Task: estimate the Boltzmann transport in two models of scattering (r²SCAN's bands fitted to HSE06's, with spin-orbit coupling) result for monoclinic Sr₂GeI₂ in C2/m (temperature: 600, bands: hse06, doping: 19).
Answer: two-signed thermopower at 600 K 410 μV K⁻¹

Q: What does Boltzmann transport in two models of scattering (r²SCAN's bands fitted to HSE06's, with spin-orbit coupling) give for rhombohedral Bi₂CdTe₄ in R3̄m (temperature: 600, bands: hse06, doping: 19)?
A: The two-signed thermopower at 600 K is 0.0 μV K⁻¹.